DFT results

| crystal | symmetry | functional | DOS(EF) [per eV per atom] |
|---|---|---|---|
| CoZnSn | Pnma | DFT (r2SCAN) | 0.55 |
| Ni₂VSe₄ | C2/m | DFT (r2SCAN) | 0.35 |
| Sr2NiZn2P3 | P63/mmc | DFT (r2SCAN) | 0.27 |
| PdTi2Se6 | C2/m | r²SCAN+rVV10 | 0.26 |
| CaCo2SiC | Cmcm | DFT (r2SCAN) | 0.44 |
| ScMg₂Ni | Cmcm | DFT (r2SCAN) | 0.69 |
| Ba2Sr3GaAl5 | P-6m2 | DFT (r2SCAN) | 0.63 |
| Mg₂Ag₅In | Pbam | DFT (r2SCAN) | 0.26 |
| Ru₃AlGe₂ | Cmmm | DFT (r2SCAN) | 0.26 |
| Sr₄AuGa₃ | Pmm2 | DFT (r2SCAN) | 0.79 |
| BaMg₆In₄ | P-6m2 | DFT (r2SCAN) | 0.29 |
| TmRuGa₃ | Pm-3m | DFT (r2SCAN) | 0.30 |
| Gd₂YMg₃AgAu₂ | Amm2 | DFT (r2SCAN) | 0.71 |
| EuCu₂Sn₂ | C2/m | DFT (r2SCAN) | 0.60 |
| Ca₈P₅Se | I-4 | DFT (r2SCAN) | 0.48 |
| BaCuBi | P-6m2 | r²SCAN+rVV10 | 0.087 |
| Cr₂HfS₄ | C2/m | DFT (r2SCAN) | 0.40 |
| LaNbRu₂ | P4/mmm | DFT (r2SCAN) | 0.83 |
| Mg3AgAu | C2/m | DFT (r2SCAN) | 0.29 |
| YAg₂Si₂ | I4/mmm | DFT (r2SCAN) | 0.19 |
| CaAuAl | P4/nmm | DFT (r2SCAN) | 0.48 |
| LaNi₂GaSi | P4/nmm | DFT (r2SCAN) | 0.78 |
| Sr2Cu4SnSb3 | P-4m2 | DFT (r2SCAN) | 0.33 |
| ScZrCo | Cm | DFT (r2SCAN) | 0.86 |
| Mg₆Cu₂Zn | Immm | DFT (r2SCAN) | 0.34 |
| Pr₂MoC₂ | P4₂/mnm | DFT (r2SCAN) | 0.46 |
| Ba₃Zn₂Al₂ | Pbcm | DFT (r2SCAN) | 0.67 |
| Sc₆As₂PS₃ | C2/m | DFT (r2SCAN) | 0.37 |
| La₈Rh₅Ir | I-4 | DFT (r2SCAN) | 0.71 |
| SrPt₄Si₁₂ | Im-3 | DFT (r2SCAN) | 0.52 |
| Mg₂InGa | Fm-3m | DFT (r2SCAN) | 0.28 |
| Zr₆MnAu₂ | P-62m | DFT (r2SCAN) | 0.95 |